Formula & Symmetry & System & experiment & Method & Remark & Result \\
\hline
LaPtGa & Pnma, #62 & - & - & DFT-r2SCAN & - & rms displacement at 298 K (La, a) 0.095 Å; rms displacement at 298 K (La, b) 0.098 Å; rms displacement at 298 K (La, c) 0.098 Å; rms displacement at 298 K (Pt, a) 0.101 Å; rms displacement at 298 K (Pt, b) 0.091 Å; rms displacement at 298 K (Pt, c) 0.099 Å \\
Al$_3$Te$_4$ & C2/m, #12 & - & - & PET-OMat-S (machine-learned potential) & - & shear modulus (Hill average) 18.22 GPa; Young's modulus (Hill average) 47.30 GPa; Poisson's ratio (Hill average) 0.298; longitudinal speed of sound in a polycrystal 3.504 km/s; transverse speed of sound in a polycrystal 1.879 km/s; elastic Debye temperature 207.7 K \\
Cu$_2$SnTe$_3$ & Imm2, #44 & - & - & HSE06 with spin–orbit coupling & - & undoped carriers of each sign (300 K) 1e+19 per cm³; undoped carriers of each sign (600 K) 2.1e+19 per cm³; undoped carriers of each sign (900 K) 3.9e+19 per cm³ \\
Mn$_9$Co$_4$Ga$_{11}$ & Cm, #8 & - & - & DFT-r2SCAN & - & magnetisation 0.003 T; spin polarisation at Fermi level 0.0 % \\
CaLaAlTiO6 & Pc & - & - & DFT-r2SCAN & - & volume 11.1 Å³ per atom \\
hexagonal SrNiO$_3$ & - & ε_[1-100] = -1.5%, uniaxial & - & HISS & doubtful & mean electron mass 1.25 electron masses \\
Ir2AgSn4 & R-3m & - & - & DFT-r2SCAN & - & states at the Fermi level per eV per atom of its element (Ir 5d) 0.40; states at the Fermi level per eV per atom of its element (Ag 4d) 0.062; states at the Fermi level per eV per atom of its element (Sn 5s) 0.069; states at the Fermi level per eV per atom of its element (Sn 5p) 0.36 \\
Zn$_3$Al$_2$Te$_6$ & R3, #146 & - & - & the RPA on the bulk modulus (on r2SCAN's orbitals) & - & bulk modulus by the RPA 38.6 GPa \\
CsNa$_3$P$_4$O$_{12}$·4H$_2$O & Imm2, #44 & CB electrons & - & HSE06 with spin–orbit coupling & - & highest power factor over relaxation time (300 K) 3.1 ×10¹⁰ W/(m K² s); highest power factor over relaxation time (600 K) 8.4 ×10¹⁰ W/(m K² s); highest power factor over relaxation time (900 K) 15 ×10¹⁰ W/(m K² s) \\
Ba2CeTa2N6 & I4/mmm & - & - & r2SCAN shifted to the HSE06 gap & - & refractive index at long wavelengths 2.89; electronic permittivity 8.33; refractive index at 589 nm 3.58; birefringence at long wavelengths 0.132; birefringence at 589 nm 0.472; onset of direct absorption at 1 per μm 1.92 eV \\
wurtzite-stannite Cu$_2$CdGeSe$_4$ & - & - & band gap 1.2 eV (wurtz-stannite, 300 K, direct) & r2SCAN with spin–orbit coupling & - & r2SCAN gap with the coupling 0.18 eV \\
Cs2KScAs2 & Ibam & - & - & r2SCAN+rVV10 & - & energy above hull 0.0 meV/atom; cohesive energy 3.05 eV/atom; density 3.86 g/cm³ \\
chalcopyrite CuInS$_2$ & - & Cu self-interstitial (Cu$_\text{i}$), growth conditions most conducive to defect formation & - & r2SCAN with HSE06 band edges & - & formation energy with Fermi level in mid gap 1.17 eV \\
CaYCo$_2$Si$_4$ & Amm2, #38 & - & - & DFT-r2SCAN & - & mean Bader charge (Ca) 1.36 e; mean Bader charge (Y) 1.71 e; mean Bader charge (Co) -0.96 e; mean Bader charge (Si) -0.29 e \\
KCrO3Cl & P21/c & - & - & DFT-r2SCAN & - & mean Bader charge (K) 0.90 e; mean Bader charge (Cr) 2.10 e; mean Bader charge (Cl) -0.52 e; mean Bader charge (O) -0.83 e \\
LaPtPO & P4/nmm, #129 & - & - & DFT-r2SCAN & - & interband ε2 (3 eV) 11; interband ε2 (5 eV) 4.9 \\
MgPd$_2$Al$_3$ & P6/mmm, #191 & - & - & DFT-r2SCAN & - & width of hyperbolic range 0.00 eV; mean interband ε2 from 800 to 2500 nm 51 \\
V$_2$O$_5$ & Fdd2, #43 & - & - & DFT-r2SCAN & - & mean Bader charge (V) 2.28 e; mean Bader charge (O) -0.91 e \\
A15 V$_3$Si & Pm-3n, #223 & +1.5% axial strain along [111] at fixed cross-section & - & DFT-r2SCAN & - & density of states within about 0.2 eV of the Fermi level 1.428 states/eV per atom; uniaxial stress, positive in tension 4.148 GPa \\
La$_4$Al$_2$O & I4/mmm, #139 & - & - & r2SCAN+rVV10 & - & net moment 0.00 μB per atom \\
Ba4RhNBr2 & P2/m & - & - & r2SCAN+rVV10 & - & field gradient Vzz (Rh) 2.95 ×10²¹ V/m²; field gradient's asymmetry (Rh) 0.09; field gradient Vzz (N) -1.38 ×10²¹ V/m²; field gradient's asymmetry (N) 0.84; quadrupole coupling size (N) 0.680 MHz; highest NQR line (N) 0.652 MHz \\
MgHgSi2As4 & I-4 & Se substituting for As, 1 in 20 & - & MS-PBEl & doubtful: it includes the strain energy of another functional's geometry & substitution energy 0.56 eV \\
Eu$_2$FeH$_6$ & Fm-3m, #225 & - & - & DFT-r2SCAN & - & gap slope with pressure -14.0 meV/GPa; theoretical gap slope with log volume 0.84 eV; theoretical least direct gap slope with log volume 0.79 eV; log moment slope with log volume 0.02; hydrostatic bulk modulus 59.9 GPa \\
ScTaMoIr & F-43m, #216 & - & - & WC & - & volume 16.2 Å³ per atom \\
Sm2Zn6Ge3 & P-62m & - & - & DFT-r2SCAN & - & interband ε2 (3 eV) 22; interband ε2 (5 eV) 8.3 \\
monoclinic CeNbO$_4$ & - & - & - & r2SCAN+U & - & vibrational free energy (50 K) 63 meV/atom; vibrational free energy (100 K) 61 meV/atom; vibrational free energy (200 K) 51 meV/atom; vibrational free energy (298 K) 32 meV/atom; vibrational free energy (600 K) -61 meV/atom; vibrational free energy (1000 K) -240 meV/atom \\
Zr3SnN & Cmcm & - & - & DFT-r2SCAN & - & colour CIELAB (L*) 74; colour CIELAB (a*) 2; colour CIELAB (b*) 3; colour CIELAB (C*) 3 \\
FrBa$_2$Co$_2$F$_9$ & R3m, #160 & - & - & DFT-HSE06 & - & sizes of the largest moments within atomic spheres (Co) 2.63 μB \\
K$_3$(S$_2$O$_7$)(HSO$_4$) & P2$_1$/c, #14 & - & - & DFT-r2SCAN & - & energy above hull 1 meV/atom; cohesive energy 4.25 eV/atom; density 2.48 g/cm³ \\
GaS & R3m, #160 & - & GaS (P63/mmc): formation enthalpy -209.2 kJ/mol (298.15 K) & HSE06+D3(BJ) & doubtful: it includes the strain energy of another functional's geometry & energy of formation -0.83 eV per atom \\
Sc$_2$Ni$_2$Ga & Immm, #71 & - & - & DFT-r2SCAN & - & quadrupole coupling size (Ni) 23.0 MHz; highest NQR line (Ni) 11.5 MHz; field gradient Vzz (Ga) 8.52 ×10²¹ V/m²; field gradient's asymmetry (Ga) 0.60; quadrupole coupling size (Ga) 35.2 MHz; highest NQR line (Ga) 18.6 MHz \\
Zr2Nb2Zn & I4/mmm & - & - & TASK & - & theoretical band gap 0.00 eV \\